First-principles data

Compound	Space group	Case	Method	ZPL for capture of a valence-band hole (initial charge state -1) [eV]	Franck–Condon shift for hole capture at charge -1 [eV]	Average phonon energy for hole capture in charge state -1 [meV]	Lower-bound Huang-Rhys factor for capture of a hole by the defect with charge -1	Classical energy barrier for hole capture by multiphonon emission at charge -1 [eV]	Peak photon energy emitted if hole capture by the -1 charge state is radiative [eV]
calcium metagermanate wollastonite	P-1, #2	fluorine-for-oxygen substitution (F_{O}), Wyckoff 2i, at 0.23 0.64 0.54 in direct coordinates	r2SCAN with HSE06 band edges	3.17	1.49	50	29.8	0.47	1.68